[DFT (PBE)] cubic Hg9Fe2Mn2 (#217): unit-cell volume (52 atoms) = 1047 Å³
[r2SCAN meta-GGA] hexagonal Hg2NaO2I (#180): unit-cell volume = 392.4 Å³, number of atoms in the cell = 18
[r²SCAN+rVV10] orthorhombic GeIrS (#29): conventional cell volume (Z = 4) = 197.4 Å³
[r2SCAN meta-GGA] Ti4RhAu3 (I4/mmm): conventional cell volume (16 atoms) = 256.2 Å³
[DFT (PBEsol)] Ag3Pd3Sn2 (P-6m2): cell volume V (Z = 1) = 134.0 Å³
[r²SCAN+rVV10] rhombohedral Y2CBr2 (#166): unit cell volume (hexagonal axes) = 354.3 Å³, number of atoms in the cell = 15
[PET-OMat-S (machine-learned potential)] tetragonal TaAlO4 (#109): cell volume V (Z = 4) = 254.2 Å³
[r²SCANh] Mg7Hg8NiO16 (C2/m): volume of the unit cell = 844.2 Å³, number of atoms in the cell = 64, volume per atom = 13.19 Å³
[r2SCAN meta-GGA] CeCo2Ni2Si (Amm2): unit-cell volume (Z = 2) = 167.3 Å³
[DFT (PBEsol)] rhombohedral PbCa3Sr3S8 (#166): unit cell volume (hexagonal axes, Z = 3) = 1161 Å³
[r2SCAN meta-GGA] Nb6WMo5 (Immm): conventional cell volume = 400.8 Å³, number of atoms in the cell = 24
[r2SCAN meta-GGA] hexagonal Pb3Ca2Sr3 (#193): volume of the unit cell (Z = 2) = 590.1 Å³